With PBEsol, we obtain for Ru2MoNi in P-6m2 a unit-cell volume of 52.97 Å³, a number of formula units Z of 1 and a volume per atom of 13.24 Å³.